First-principles data

[r2SCAN] monoclinic KVO₂(SeO₄)·H₂O (space group P2₁/c, #14): aa component of the lattice thermal conductivity tensor at 300 K (BTE with r2SCAN force constants) = 1.45 W/(m·K), b-axis lattice thermal conductivity at 300 K from the Boltzmann transport equation with r2SCAN = 1.49 W/(m·K), lattice thermal conductivity along the c axis at 300 K (BTE, r2SCAN) = 1.77 W/(m·K), κ-weighted median phonon MFP (r2SCAN, BTE, 300 K) = 10.4 nm, κ_L (avg., isotopically pure, 300 K, r2SCAN-BTE) = 1.49 W/(m·K), Γ_4ph/Γ_total of heat-carrying phonons at 300 K (r2SCAN, BTE) = 22.0 %